r2SCAN meta-GGA gives Zr2CuSi (space group P21/m) a fractional change in magnetic moment per fractional change in volume of 0.86 and a B of 138 GPa.

HSE06 hybrid DFT gives TaGaCd₂N₄ (space group I4̄2m) a calculated electronic band gap of 2.10 eV.

r2SCAN meta-GGA gives Ti₅BSb₃ (space group P6₃/mcm) an absorptive part of the interband relative permittivity at 0.5 eV of 75, an absorptive part of the interband relative permittivity at 0.75 eV of 48, an absorptive part of the interband relative permittivity at 1 eV of 36, an absorptive part of the interband relative permittivity at 1.25 eV of 29, an absorptive part of the interband relative permittivity at 1.5 eV of 22 and an absorptive part of the interband relative permittivity at 2 eV of 21.

r2SCAN meta-GGA predicts that GaHfRu₂ (space group P4/mmm) has an average net Bader charge per Ru atom of -0.95 e, an average net Bader charge per Hf atom of 1.62 e and an average net Bader charge per Ga atom of 0.28 e.